[r²SCAN+U] Li3Ni2RuO6 (C2): unit cell volume (Z = 2) = 213.8 Å³, volume per atom = 8.910 Å³
[DFT-r2SCAN] Ba12Ir2Au5 (C2/m): unit cell volume (38 atoms) = 1606 Å³
[DFT-PBEsol] CuNiSb (P4/nmm): conventional cell volume (6 atoms) = 90.16 Å³
[rev-vdW-DF2] NbWTe4 (P-6m2): conventional cell volume (Z = 1) = 157.5 Å³
[rigid-ion Morse (force field)] Ba4ZrSnTi2O12 (Pmm2) (remark: doubtful): cell volume (20 atoms) = 272.7 Å³, volume per atom = 13.64 Å³
[DFT-r2SCAN] CsZr2(PO4)3 (R-3c): unit cell volume (hexagonal axes) = 1615 Å³, number of atoms in the cell = 108
[DFT-r2SCAN] Hf2TiRu3 (P4/mmm): volume of the unit cell (Z = 1) = 96.36 Å³
[r²SCAN+rVV10] TlAgCd2As2S6 (I-42m): volume of the conventional unit cell (Z = 4) = 1161 Å³
[DFT-PBEsol] CaTaSbO6 (F-43m): cell volume V = 478.5 Å³, number of atoms in the cell = 36
[DFT-PBEsol] YNi4B (P6/mmm): unit cell volume = 143.8 Å³, number of atoms in the cell = 12, volume per atom = 11.98 Å³
[DFT-r2SCAN] Ba3Si2S (Cmmm): unit cell volume (12 atoms) = 398.8 Å³, volume per atom = 33.23 Å³
[MACE-MPA-0 (machine-learned potential)] vacancy-ordered double perovskite Cs2SnCl6: cell volume V (36 atoms) = 1246 Å³
[DFT-r2SCAN] Zr2SnB2 (P-6m2): unit cell volume (5 atoms) = 75.65 Å³
[rev-vdW-DF2] YAlCl6 (C2): unit cell volume = 412.1 Å³, number of atoms in the cell = 16
[PET-MAD-S 1.6 (machine-learned potential)] MgAl2As2 (R-3m): cell volume V (hexagonal axes) = 322.6 Å³, number of atoms in the cell = 15
[N12] CuSbTe (Pmn21): unit cell volume = 138.1 Å³, number of atoms in the cell = 6, volume per atom = 23.02 Å³